Calculated properties

| formula | symmetry | functional | energy above hull [meV/atom] | density [g/cm³] | measured |
|---|---|---|---|---|---|
| Rb2UCl5F | Cm, monoclinic | r2SCAN+U | 26 | 3.54 | - |
| TiF3 | Cmmm, orthorhombic | r2SCAN+U | 19 | 2.83 | TiF3 (R-3c): density 3 g/cm³ (powder) |